Simulation summary

Crystal & Space group & Functional & Reflectance at 450 nm [%] & Reflectance at 550 nm [%] & Reflectance at 633 nm [%] & Reflectance at 650 nm [%] \\
\hline
Mg$_{3}$HfZr$_{12}$ & P4/mmm, No. 123 & r2SCAN & 54 & 56 & 61 & 61 \\
Pd4AgAu5 & P4/mmm & r2SCAN & 53 & 60 & 64 & 65 \\
Sc$_{5}$CuGa$_{4}$ & P4/mmm, No. 123 & r2SCAN & 53 & 54 & 54 & 55 \\
Au$_{4}$ZnIn & P2$_{1}$/m, No. 11 & r2SCAN & 64 & 73 & 77 & 77 \\
Zr$_{2}$Pt$_{9}$Al & P4/mmm, No. 123 & r2SCAN & 60 & 58 & 58 & 58 \\
LaPt$_{2}$Zn & R-3m, No. 166 & r2SCAN & 54 & 48 & 54 & 55 \\
LaPd$_{2}$Ga$_{5}$ & Immm, No. 71 & r2SCAN & 58 & 61 & 59 & 59 \\
BaLaPdS$_{3}$ & Cmcm, No. 63 & r²SCAN+rVV10 & 22 & 18 & 18 & 17 \\
Zr$_{5}$Sn$_{3}$ & P6$_{3}$/mcm, No. 193 & r2SCAN & 45 & 52 & 53 & 53 \\
CaScAg6 & C2/m & r2SCAN & 52 & 57 & 59 & 60 \\
Cu2Ag2AuZn2 & C2/m & r2SCAN & 49 & 83 & 92 & 92 \\
Zr$_{2}$InC MAX phase & - & r2SCAN & 47 & 52 & 49 & 50 \\
Nb4C2AsP & P-6m2 & r2SCAN & 47 & 52 & 54 & 54 \\
Sc$_{3}$Pd$_{2}$Al$_{9}$ & Immm, No. 71 & r2SCAN & 54 & 57 & 59 & 60 \\
Ta3Ru4Ge & Pmmm & r2SCAN & 56 & 55 & 52 & 52 \\
Ba3Mg2Ag2Au4 & P-3m1 & r2SCAN & 66 & 63 & 62 & 62 \\